{"formula": "ordered ZnLuAl₀.₅Ga₀.₅SeTe₃", "sg": "No. 1", "xc": "GAM", "unit cell volume (14 atoms) [Å³]": 493.6}
{"formula": "barium tin chloride BaSnCl₄", "sg": "No. 123", "xc": "SCAN", "unit cell volume [Å³]": 179.4, "number of formula units Z": 1, "volume per atom [Å³]": 29.89}
{"formula": "silver fluoride Ag₂F₃", "sg": "No. 167", "xc": "WC", "unit cell volume (hexagonal axes, Z = 6) [Å³]": 458.5}
{"formula": "ordered Hf₀.₅Zr₀.₅S₂", "sg": "No. 12", "xc": "rVV10", "unit cell volume (24 atoms) [Å³]": 549.5}
{"formula": "Sb₂Se₂Te", "sg": "No. 160", "xc": "r2SCAN+D3(BJ)", "unit cell volume (hexagonal axes) [Å³]": 431.9, "number of atoms in the cell": 15, "volume per atom [Å³]": 28.79}
{"formula": "Si4C3Ge", "sg": "P-4m2", "xc": "LDA", "unit cell volume [Å³]": 96.17, "number of formula units Z": 1, "volume per atom [Å³]": 12.02}
{"formula": "Co-Rh-Pt compound CoRhPt", "sg": "No. 107", "xc": "r²SCAN", "unit cell volume (6 atoms) [Å³]": 81.42}
{"formula": "CaAl₄As₄S", "sg": "No. 38", "xc": "r²SCAN", "unit cell volume [Å³]": 460.8, "number of atoms in the cell": 20}
{"formula": "Sc-Au-Al-Zn compound Sc₃Au₂Al₂Zn₂", "sg": "No. 8", "xc": "MACE-MPA-0 (machine-learned potential)", "unit cell volume [Å³]": 330.0, "number of atoms in the cell": 18}
{"formula": "GaCoF6", "sg": "R-3", "xc": "r2SCAN+rVV10", "unit cell volume (hexagonal axes, 24 atoms) [Å³]": 269.4}
{"formula": "barium aluminum selenide BaAl₂Se₄", "sg": "No. 125", "xc": "PBE", "unit cell volume (Z = 2) [Å³]": 415.0}
{"formula": "CsRb3Br3I", "sg": "Amm2", "xc": "PBEsol", "unit cell volume [Å³]": 703.0, "number of atoms in the cell": 16, "volume per atom [Å³]": 43.94}